Computed values

* F8Sr2Y (P-1): r2SCAN shifted to the HSE06 gap refractive index at long wavelengths 1.61, electronic permittivity 2.59, refractive index at 589 nm 1.70, birefringence at long wavelengths 0.256, birefringence at 589 nm 0.397, onset of direct absorption at 1 per μm 2.44 eV